First-principles data

cubic perovskite CsCaF3 (Pm-3m) was studied in GGA-PBE, where its Poisson's ratio (Hill) equals 0.261, its polycrystalline longitudinal sound velocity equals 4.538 km/s, its transverse wave speed cT in a polycrystalline solid equals 2.580 km/s and its Debye temperature (elastic) equals 319.0 K.

Within Tersoff (force field), 3C-SiC (F-43m) (+1% biaxial strain in the (001) plane, other dimensions held) is found to have an energy difference ΔE with respect to the unstrained lattice of 3.343 meV/atom and a mean in-plane normal stress in the tension-positive convention of 5.067 GPa.

Nb6GaTe (Pm-3) was studied in GGA-PBEsol, where its net magnetization equals 0.00 Bohr magnetons per atom.

Within r2SCAN+rVV10, LiBiSe2 (Fd-3m) is found to have a volume of 23.9 Å³/atom.

K3CdAsSe (Pmc2_1) was studied in r2SCAN meta-GGA, where its net magnetization equals 0.00 Bohr magnetons per atom.

Within GGA-PBEsol, Sr2GaVO6 (Fm-3m) is found to have a mean electronic dielectric constant ε∞ of 6.343.

Within SCAN, In2BP3 (I-4m2) is found to have an effective mass of electrons of 0.32 m_e.

Within r2SCAN meta-GGA, Sc2CuBe3 (R-3m) is found to have a formation enthalpy of -0.16 eV atom⁻¹.